Simulation summary

magnesium metasilicate post-perovskite, n-type conduction by r²SCAN+SOC => thermopower at 300 K for a doping level of 1e+18 cm⁻³ -377 μV/K, thermopower at 300 K for a doping level of 1e+19 cm⁻³ -188 μV/K, thermopower at 300 K for a doping level of 1e+20 cm⁻³ -56 μV/K
SmCoSb2 (P4/nmm) by r²SCAN => 11 component of the elastic stiffness tensor in Voigt notation 143 GPa, 12 component of the elastic stiffness tensor in Voigt notation 54.1 GPa, 13 component of the elastic stiffness tensor in Voigt notation 44.6 GPa, 33 component of the elastic stiffness tensor in Voigt notation 117 GPa, 44 component of the elastic stiffness tensor in Voigt notation 39.8 GPa, 66 component of the elastic stiffness tensor in Voigt notation 48.3 GPa